r2SCAN+rVV10 predicts that ordered Cs0.5Rb1.5Se [Pmc21] has a calculated energy band gap of 2.4 eV. r²SCAN predicts that LuIr2B2 [Fddd] has a heat of formation of -0.8 eV/atom. r2SCAN+D4 gives HgICl [Cmcm] a cell volume per atom of 36 Å³ per atom. r²SCAN predicts that Pt2IrB2H [P63/mmc] (no spin) has a cell volume per atom of 11 Å³ per atom. r²SCAN predicts that Sn2Pd [I41/acd] has a G of 30 GPa and a Young's modulus of 82 GPa. PBE+D3(BJ) predicts that Al2PAs [P-4m2] (-1% biaxial strain in the (001) plane) has a cell volume per atom of 21 Å³ per atom. r²SCAN predicts that Li3La2N3 [R-3m] has a cell volume per atom of 13 Å³ per atom. PBE+D3(BJ) gives NbSeTe [P3m1] (-1.2% biaxial strain in the (0001) plane) a density of states within about 0.4 eV of the Fermi energy of 0.762 states/eV per atom, a strain-induced change in total energy of 3.581 meV per atom and a mean in-plane normal stress in the tension-positive convention of -1.988 GPa. r²SCAN predicts that IrCuBa2O6 [I4/mmm] has a heat of formation of -1.8 eV/atom. GGA-PBE gives CuNaTe [P4/nmm] a calculated energy band gap of 0.6 eV. r²SCAN predicts that YNaRb4O4 [P21212] has a heat of formation of -1.8 eV/atom. r2SCAN+U predicts that FeF2 [C2/m] (remark: the magnetic order is undecided) has a magnetic moment of 1.3 μB per atom. Measurements on FeF2 (amorphous) find a saturation moment per atom of 1.3 μB (film, approximate; saturated at high field, below 21 K, magnetization).